r²SCAN run on monoclinic GdLu₃S₆ in P2₁/m finished: formation energy = -2.33 eV per atom